First-principles data

| Crystal | Symmetry | Method | Remark | Magnetic moment per formula unit [μB] |
|---|---|---|---|---|
| NdLa3Si4O5N6 | P213, no. 198 | DFT (PBEsol) | 4f moments left out | 0.00 |